Calculated properties

DFT (PBEsol) run on trigonal LaScCu2O4 (P-3m1), on the lattice of YScCu2O4 finished: average high-frequency dielectric constant = 6.000, mean long-wavelength refractive index = 2.449, Δn (n_e − n_o) = -0.108